Calculated properties

At the r²SCAN level, YbRhGe in Pnma shows a Re(ε) at 633 nm of -1.7 and an ε″(633 nm) of 15.